At the vdW-DF-C09 level, As1 C2 Hf4 Mg1 (P-6m2, no. 187) shows a DOS near E_F (about ±0.2 eV) of 0.598 states/eV per atom.
According to PBEsol+SOC, Al4 Pt1 (R-3m, no. 166) has a DOS near E_F (about ±0.2 eV) of 0.394 states/eV per atom.
At the HSE06 level, Hf2RuCu (Fm-3m) shows a DOS near E_F (about ±0.2 eV) of 0.485 states/eV per atom, a mean magnitude of the group velocity on the Fermi surface of 4.271 10⁵ m/s, a Voigt–Reuss–Hill shear modulus of 57.36 GPa, a modulus of elasticity (Hill average) of 154.5 GPa, an elastic constant C11 of 220.1 GPa and an elastic constant C12 of 142.5 GPa.
At the r²SCAN level, Cl6 Na1 Re1 (R-3, no. 148) (remark: doubtful: the average over energy may be far from the value at the Fermi level itself, and can even change the other way) shows a DOS near E_F (about ±0.2 eV) of 0.527 states/eV per atom.
According to rev-vdW-DF2, Mo1 V1 (Imma, no. 74) has a DOS near E_F (about ±0.2 eV) of 0.731 states/eV per atom and a mean magnitude of the group velocity on the Fermi surface of 5.021 10⁵ m/s.
According to GGA-PBEsol, Ga1 Y1 (Cmcm, no. 63) has a DOS near E_F (about ±0.2 eV) of 0.857 states/eV per atom and a mean magnitude of the group velocity on the Fermi surface of 2.978 10⁵ m/s.
At the OFR2 level, Si2 Ta1 (C2/m, no. 12) (-2% uniaxial strain along [001]) shows a DOS near E_F (about ±0.2 eV) of 0.558 states/eV per atom.
At the WC level, Ba1 In1 N1 (P4/nmm, no. 129) shows a DOS near E_F (about ±0.2 eV) of 0.277 states/eV per atom, a Voigt–Reuss–Hill shear modulus of 28.56 GPa, a modulus of elasticity (Hill average) of 72.92 GPa, an elastic constant C11 of 83.82 GPa, an elastic constant C12 of 30.88 GPa and an elastic constant C13 of 32.97 GPa.